First-principles data

compound; space group; method; result
Sc2SeS2; Immm; r²SCAN; "lattice thermal conductivity along the most conductive direction at 300 K (BTE, r2SCAN) 12.50 W/(m·K); mean κ_lat at 300 K with no phonon–isotope scattering (r2SCAN phonon BTE) 9.98 W/(m·K); τ_4ph⁻¹/τ_tot⁻¹ for heat-carrying modes (r2SCAN-BTE, T = 300 K) 13.8 %; thermal-conductivity-weighted median phonon mean free path at 300 K from r2SCAN BTE calculations 35.7 nm; κ_lat along the a axis at 300 K from the phonon Boltzmann equation in r2SCAN 12.50 W/(m·K); lattice thermal conductivity along the b axis at 300 K (BTE, r2SCAN) 9.71 W/(m·K)"
CrN2; P63/mmc; r²SCAN; "lattice thermal conductivity along the most conductive direction at 300 K (BTE, r2SCAN) 203.99 W/(m·K); increase in κL from natural abundance to isotopically pure at 300 K in r2SCAN 7.1 %"